At the an optimally tuned hybrid (PBE-based) level, CdZn4S5 (I-4) shows a tuned share of exact exchange at short range of 30.5 % and a spread of the Wannier function that it's tuned on of 3.06 Å².
At the an optimally tuned hybrid (PBE-based) level, CsSrSb (No. 129) shows a tuned share of exact exchange at short range of 34.2 % and a spread of the Wannier function that it's tuned on of 4.94 Å².